DFT results

When monoclinic WV2Rb2TeO12 (No. 5) is calculated with r²SCAN+U, the volume of the conventional unit cell is 515.9 Å³ and the number of formula units Z is 2.

When Hf3Pd2In3 (P-62m) is calculated with r²SCAN, the cell volume V (8 atoms) is 160.1 Å³.

We ran r²SCAN on Ag2LiScCl6 (Fm-3m) and found that its unit cell volume is 918.3 Å³, its number of atoms in the cell is 40 and its volume per atom is 22.96 Å³.

We ran HSE on monoclinic SnTiMg2Cu4S2Te6 (No. 8) and found that its unit-cell volume is 860.4 Å³ and its number of formula units Z is 2.

When orthorhombic GeIrSe (No. 61) is calculated with r²SCAN+rVV10, the unit-cell volume is 424.8 Å³ and the number of atoms in the cell is 24.

When hexagonal HfGe (No. 194) is calculated with optB88-vdW, the unit cell volume (4 atoms) is 83.44 Å³ and the volume per atom is 20.86 Å³.

We ran r²SCAN on trigonal silicon monoarsenide (SiAs) (No. 164) and found that its cell volume V is 96.44 Å³ and its number of formula units Z is 2.

When tetragonal Cd2GeSiAs4 (No. 82) is calculated with r²SCAN+rVV10, the unit cell volume is 388.6 Å³ and the number of formula units Z is 2.